Simulation summary

CaZrCu2 [P4/mmm]
functional: DFT-r2SCAN
width of the hyperbolic frequency range: 0.00 eV
⟨ε_2^inter⟩ (800–2500 nm): 26

ErHg [Pm-3m]
functional: DFT-r2SCAN
mean atoms-in-molecules (AIM) basin volume for Er: 17.3 Å³
mean atoms-in-molecules (AIM) basin volume for Hg: 31.5 Å³

ZnPbF6 [R-3], +1% strain applied along the [1-100] axis
functional: DFT-r2SCAN
remark: without LO-TO splitting
highest optical phonon frequency at Γ: 545 1/cm

Mg2Cd3S3Se2 [R3m], (0001) in-plane biaxial strain of -1.5%
functional: DFT-HSE06
lowest ω_opt(Γ) (< 0 if imaginary): 27.78 1/cm